DFT results

A Pt vacancy in monoclinic Mg₂Pt₃O₈ (C2/m) (on the 2a site, fractional coordinates 0, 0, 0) was studied in HSE06 (remark: further charges may be stable), where its transition level above valence band (-3/-4) equals 2.74 eV and its transition level below conduction band (-3/-4) equals 0.30 eV.

Within HSE06, a pair made of interstitial H and an O self-interstitial in hexagonal La₂O₃ (P3̄m1) (remark: the host may rearrange around H_i–O_i(-3); H_i–O_i(-3) may not be converged) is found to have a transition level above valence band (-1/-3) of 3.68 eV and a transition level below conduction band (-1/-3) of 1.63 eV.

Within r2SCAN with HSE06 band edges, interstitial Ti in monoclinic HfO₂ is found to have a transition level above valence band (+4/+3) of 2.27 eV, a transition level below conduction band (+4/+3) of 3.41 eV, a transition level above valence band (+3/+2) of 3.10 eV, a transition level below conduction band (+3/+2) of 2.58 eV, a transition level above valence band (0/-1) of 4.95 eV and a transition level below conduction band (0/-1) of 0.74 eV.

Within r2SCAN with HSE06 band edges, a N substitutional on O in triclinic Pb₄Zr₃TiO₁₂ (P1) (on the 1a site, fractional coordinates 0.03, 0.38, 0.02) (remark: further charges may be stable) is found to have a transition level above valence band (+3/-1) of 1.21 eV and a transition level below conduction band (+3/-1) of 2.76 eV.